Simulation summary

orthorhombic RhTe2 (Pnnm) by r2SCAN+rVV10 → energy of formation -0.43 eV per atom
TiPtSi (P-62m) by r2SCAN+rVV10 → energy of formation -1.04 eV per atom
LaGa3Al4O12 (Cm) by DFT-PBEsol → energy of formation -2.57 eV per atom
monoclinic IrPa2S6 (P21/c) by DFT-r2SCAN → energy of formation -1.47 eV per atom